Calculated properties

## BaYCu2Si2 [P-3m1, #164]
PET-OMat-S (machine-learned potential) results
VRH shear modulus G: 23.67 GPa
E_VRH: 62.90 GPa
elastic stiffness c11: 123.3 GPa
elastic stiffness c12: 28.49 GPa
elastic stiffness c13: 58.68 GPa
elastic stiffness c33: 56.53 GPa

## Rb4ScPu3Se8 [R-3m]
r²SCAN+rVV10 results
m*_DOS (electrons): 19 m0
N_c at 300 K: 2e+21 cm^-3
energy separation to the next conduction band of the same spin: 0.00 eV
absolute energy difference between the majority- and minority-spin conduction band edges: 0.57 eV
m_dh*: 14 m0
valence band effective density of states N_v at 300 K: 1.3e+21 cm^-3

## Cd4S2SeTe [I-4, #82]
Stillinger-Weber (force field) results
elastic stiffness c44: 36.29 GPa
maximum zone-centre vibrational frequency of the computational cell: 360.6 1/cm
Poisson's ratio from the Hill-averaged bulk and shear moduli: 0.254
longitudinal sound speed in the polycrystalline material: 4.221 km/s
aggregate shear-wave velocity V_S: 2.422 km/s
Debye temperature from elastic constants: 264.9 K

## BaPd2Sb2 [P21/m, #11]
r²SCAN+rVV10 results
electronic density of states at the Fermi level N(E_F): 0.47 per eV per atom

## cadmium cyanamide (CdCN2) [R-3m, #166], vanadium-on-Cd substitution, 6.25% V doping
DFT-r2SCAN results
net spin magnetisation per cell: 3 μB
maximum atom-resolved spin moment: 2.410 μB

## Sr2MgCu2 [P4/mbm, #127]
DFT-r2SCAN results
ε_2^inter(0.5 eV): 59
ε_2^inter(0.75 eV): 41
ε_2^inter(1 eV): 34
ε_2^inter(1.25 eV): 26
ε_2^inter(1.5 eV): 21
ε_2^inter(2 eV): 7.1

## Mg2GeO4 [Fd-3m], Sb on Ge's site
r²SCAN with HSE06 band edges results
number of unpaired electrons (q = +1): 0.00
number of unpaired electrons (q = 0): 1
number of unpaired electrons (q = -1): 0.00

## Cd4HgZnS6 [P3m1, #156], same cell size and shape as Cd4HgZnSe6
DFT-PBEsol results
VRH shear modulus G: 19.77 GPa
E_VRH: 49.30 GPa
elastic stiffness c11: 59.04 GPa
elastic stiffness c12: 21.94 GPa
elastic stiffness c13: 14.93 GPa

## InS [P-6m2], holes
r²SCAN+SOC results
S at carrier concentration 1e+18 cm⁻³ and T = 900 K: 603 μV/K
S at carrier concentration 1e+19 cm⁻³ and T = 900 K: 406 μV/K
S at carrier concentration 1e+20 cm⁻³ and T = 900 K: 214 μV/K

## dimolybdenum carbide (Mo2C) [Pnnm, #58]
DFT-r2SCAN results
elastic stiffness constant C11: 487 GPa
elastic stiffness constant C12: 237 GPa
elastic stiffness constant C13: 216 GPa
elastic stiffness constant C22: 511 GPa
elastic stiffness constant C23: 175 GPa
elastic stiffness constant C33: 512 GPa

## Na4MnCl6F [I-4m2]
r²SCAN+U+rVV10 results
per-atom electron population of the occupied Mn(3d) states: 5.0
centroid of the occupied Mn 3d PDOS (E_VBM = 0): -3.76 eV
per-atom electron population of the occupied Cl(3p) states: 5.6
centroid of the occupied Cl 3p PDOS (E_VBM = 0): -1.79 eV
per-atom electron population of the occupied F(2p) states: 5.8
centroid of the occupied F 2p PDOS (E_VBM = 0): -2.47 eV

## AgHg2AlSe4 [I-42m, #121]
DFT-r2SCAN results
lattice parameter a: 6.093 Å
cell parameter along the c axis: 11.64 Å
crystal density: 6.547 g/cm3
mean nearest-neighbour distance: 2.504 Å

## Cu2Ag3 [C2/m, #12]
DFT-r2SCAN results
V/N: 15.0 Å^3/atom

## PtAu2In6 [Immm]
DFT-r2SCAN results
elastic stiffness constant C44: 30.4 GPa
elastic stiffness constant C55: 23.1 GPa
elastic stiffness constant C66: 31.1 GPa

## K2MnGeTe4 [I-42m]
r²SCAN+rVV10 results
largest spin magnetic moment in an atom-centered sphere: 4.41 μB

## Mn3Nb(PO4)4 [P1, #1]
r²SCAN+U results
elastic stiffness constant C45: 2.2 GPa
elastic stiffness constant C46: 2.6 GPa
elastic stiffness constant C56: -1.3 GPa

## BaAg2SiSeS3 [P1, #1]
DFT-r2SCAN results
splitting of the top two valence bands: 1.38 eV

## Ba3Ca7 [C2/m]
DFT-r2SCAN results
remark: metallic, and in good metals electrons carry most of the heat
K/G: 1.80
speed of longitudinal sound waves: 3.17 km/s
transverse speed of sound: 1.79 km/s
average sound velocity: 1.99 km/s
T_Debye: 162 K
amorphous limit of the lattice thermal conductivity: 0.28 W/(m·K)

## Sr7SnN6 [Pbcn, #60]
DFT-r2SCAN results
m_h* (∥ c): 4.9 m0
m_h* along b: 8.7 m0
hole effective mass along the a axis: 10 m0

## Zr2NiAs4 [P-4m2, #115]
DFT-PBEsol results
elastic stiffness c33: 182.7 GPa
elastic stiffness c44: 74.99 GPa
Poisson's ratio from the Hill-averaged bulk and shear moduli: 0.286
longitudinal sound speed in the polycrystalline material: 5.504 km/s
aggregate shear-wave velocity V_S: 3.015 km/s
Debye temperature from elastic constants: 385.7 K

## In2WO4 [P-3m1, #164]
DFT-HSE06 results
electronic part of the relative permittivity (ε_el): 4.73
optical refractive index: 2.18
birefringence: 0.103
below-gap reflectance: 0.137
electronic part of the polarisability (α_el): 17.9 Å³ per formula unit

## YPdTeO6 [P-31c, #163]
DFT-r2SCAN results
basal-plane hole effective mass: 4.0 m0

## CaY2AlO [P4/mmm, #123]
HSE12s results
elastic stiffness c33: 137.0 GPa
elastic stiffness c44: 62.79 GPa
Poisson's ratio from the Hill-averaged bulk and shear moduli: 0.203
longitudinal sound speed in the polycrystalline material: 6.179 km/s
aggregate shear-wave velocity V_S: 3.770 km/s
Debye temperature from elastic constants: 447.8 K

## alpha-Al2O3 [R-3c], Sb on Al's site
r²SCAN with HSE06 band edges results
remark: further charges may be stable
(+2/0) defect level above the top of the valence band: 4.24 eV
(+2/0) defect level below the bottom of the conduction band: 3.86 eV
(0/-1) defect level above the top of the valence band: 6.98 eV
(0/-1) defect level below the bottom of the conduction band: 1.12 eV
(-1/-2) defect level above the top of the valence band: 7.20 eV
(-1/-2) defect level below the bottom of the conduction band: 0.89 eV

## Ba3V2Se8 [R-3m, #166]
r²SCAN+SOC results
remark: The undoped crystal's own electrons and holes change the coefficient by 10 μV/K or more up to 10¹⁸ per cm³ at 900 K, and the second set's often at heavier doping and lower temperature too. Those values hang on the gap, and on giving electrons and holes the same relaxation time. r2SCAN usually makes a gap too narrow. HSE06 gives these bands a gap of 1.50 eV
undoped electrical conductivity over relaxation time at 600 K: 0.0013 ×10¹⁸ per Ω m s
undoped electrical conductivity over relaxation time at 900 K: 0.043 ×10¹⁸ per Ω m s

## TlIn2PuI6 [R3, #146]
r²SCAN+rVV10 results
μ_0M_s: 0.13 T

## K2Pd(SO4)2 [P-1, #2], at T = 300 K
DFT-r2SCAN results
κ-weighted median phonon speed: 2.1 km/s

## UNi5 [F-43m]
DFT-r2SCAN results
net magnetization: 0.02 μB/atom

## BaLa2O2 [I4/mmm, #139], (110) plane strained biaxially by +3%
optPBE-vdW results
V/N: 36.0 Å^3/atom

## Na2U2ZrS6 [C2/m]
DFT-r2SCAN results
transport spin polarization: 100 %

## Ag2GaAlS4 [I-4, #82], H in an interstitial position
r²SCAN with HSE06 band edges results
ZPL for capture of a valence-band hole (initial charge state -1): 1.53 eV
classical barrier height E_b for nonradiative h⁺ capture at q = -1: 0.13 eV

## K2(OH)Br [P21/m, #11], O interstitial, in the growth regime where the defect forms most readily
r²SCAN with HSE06 band edges results
E_form at the VBM (q = +1): 1.04 eV
E_form at the VBM (q = 0): 1.89 eV
E_form at the VBM (q = -1): 5.63 eV
E_form at the VBM (q = -2): 10.15 eV